Simulation summary

Q: What does r²SCAN+rVV10 shifted to the HSE06 gap give for C10H10Cl2HgN6O2 [P-1]?
A: The refractive index at 589 nm in a direction 32° from the a axis is 1.63, the n(589 nm) at 35° from c is 1.94 and the refractive index at 589 nm in a direction 34° from the b axis is 2.04.

Q: What does r²SCAN+rVV10 shifted to the HSE06 gap give for V2Se3 [C2/m]?
A: The n(589 nm) at 18° from c is 3.26, the refractive index at 589 nm in a direction 50° from the a axis is 3.59 and the refractive index at 589 nm in a direction 42° from the b axis is 3.61.

Q: What does r²SCAN shifted to the HSE06 gap give for AgNbO3 [R3c]?
A: The refractive index at 589 nm (E ⊥ c) is 2.50 and the refractive index n in the crystallographic c direction at λ = 589 nm is 2.37.

Task: estimate the r²SCAN shifted to the HSE06 gap result for KNaO4Os [I-4].
Answer: refractive index at 589 nm (E ⊥ c) 1.98 and refractive index n in the crystallographic c direction at λ = 589 nm 1.67

Task: estimate the r²SCAN shifted to the HSE06 gap result for RhSSb [Pmn21].
Answer: refractive index along the a axis at 589 nm 5.36, refractive index for 589 nm light polarised parallel to the b-axis 5.30 and refractive index n in the crystallographic c direction at λ = 589 nm 5.23

Q: What does r²SCAN+rVV10 shifted to the HSE06 gap give for C6H6KLiO7 [P-1]?
A: The refractive index at 589 nm in a direction 20° from the a axis is 1.55, the refractive index at 589 nm in a direction 21° from the b axis is 1.60 and the n(589 nm) at 25° from c is 1.68.

Q: What does r²SCAN shifted to the HSE06 gap give for B2HfO6Sr [R-3]?
A: The refractive index at 589 nm (E ⊥ c) is 1.78 and the refractive index n in the crystallographic c direction at λ = 589 nm is 1.71.

Task: estimate the r²SCAN shifted to the HSE06 gap result for orthorhombic Sr2Si [Pnma].
Answer: refractive index along the a axis at 589 nm 3.92, refractive index for 589 nm light polarised parallel to the b-axis 3.91 and refractive index n in the crystallographic c direction at λ = 589 nm 4.64